{"compound": "Nb (niobium metal)", "space_group": "Fd3̄m", "method": "BLYP", "bulk modulus B0 [GPa]": 156, "measured": "Nb (bcc, Im-3m): bulk modulus 170.3 GPa"}
{"compound": "Pd₄Au₃Sn", "space_group": "I4/mmm", "method": "PET-OMAD-S (machine-learned potential)", "bulk modulus B0 [GPa]": 167}
{"compound": "cubic cesium lead trichloride", "space_group": "Pm3̄m", "system": "based on the r²SCAN-rVV10 crystal structure", "method": "RPA", "bulk modulus B0 [GPa]": 26, "measured": "bulk modulus 20.5 GPa (cubic perovskite, 323 K, adiabatic, from single-crystal constants, pulse ultrasonic elastic constants)"}
{"compound": "TaCuSn2", "space_group": "P4/nmm", "method": "r2SCAN", "bulk modulus B0 [GPa]": 126}
{"compound": "Fe₁₃Pt₃", "space_group": "Amm2", "method": "r2SCAN", "bulk modulus B0 [GPa]": 192}
{"compound": "HgCd₃STe₃", "space_group": "R3m", "method": "Stillinger-Weber (force field)", "bulk modulus B0 [GPa]": 47}
{"compound": "Pt₉In₂Sn", "space_group": "P4/mmm", "method": "r2SCAN", "bulk modulus B0 [GPa]": 220}
{"compound": "La₁₂Cu₆O₂₅", "space_group": "C2", "method": "r2SCAN", "bulk modulus B0 [GPa]": 145}
{"compound": "Bi₂InS₄Cl", "space_group": "C2/m", "method": "r2SCAN+rVV10", "bulk modulus B0 [GPa]": 49}
{"compound": "Mg₂CuAl", "space_group": "P6₃/mmc", "method": "PBEsol", "bulk modulus B0 [GPa]": 67}
{"compound": "La5Pt4AuAl15", "space_group": "I4mm", "method": "r2SCAN", "bulk modulus B0 [GPa]": 96}
{"compound": "Ir₂TaGa", "space_group": "I4/mmm", "method": "r2SCAN", "bulk modulus B0 [GPa]": 278}
{"compound": "La2Y7", "space_group": "P-31m", "method": "r2SCAN", "bulk modulus B0 [GPa]": 34}
{"compound": "SrAu2Ga2Sn", "space_group": "P-3m1", "method": "r2SCAN", "bulk modulus B0 [GPa]": 60}
{"compound": "SmRh", "space_group": "Pm3̄m", "method": "r2SCAN", "bulk modulus B0 [GPa]": 110}
{"compound": "Co₅Ir₂Pd₈", "space_group": "P1̄", "method": "r2SCAN", "bulk modulus B0 [GPa]": 196}
{"compound": "HfNb₃C₄", "space_group": "Pm3̄m", "method": "PET-OMat-S (machine-learned potential)", "bulk modulus B0 [GPa]": 271}
{"compound": "CsAgCaTe2", "space_group": "I-4m2", "method": "PET-OMat-S+D3(BJ) (machine-learned potential)", "bulk modulus B0 [GPa]": 19}
{"compound": "Sc₂MgTiO", "space_group": "P4/mmm", "method": "r2SCAN", "bulk modulus B0 [GPa]": 96}
{"compound": "Zr₃Cu₄Al₂", "space_group": "C2/m", "method": "r2SCAN", "bulk modulus B0 [GPa]": 127}
{"compound": "β-gallium(II) sulfide", "space_group": "P6₃/mmc", "method": "r2SCAN+rVV10", "bulk modulus B0 [GPa]": 36, "measured": "bulk modulus 37 GPa"}
{"compound": "SrMgPdGe2", "space_group": "I-4m2", "method": "r2SCAN", "bulk modulus B0 [GPa]": 72}
{"compound": "RbBS₃", "space_group": "P2₁/c", "method": "r2SCAN", "bulk modulus B0 [GPa]": 19}
{"compound": "AgMgSnSe₄", "space_group": "Imma", "method": "r2SCAN+rVV10", "bulk modulus B0 [GPa]": 46}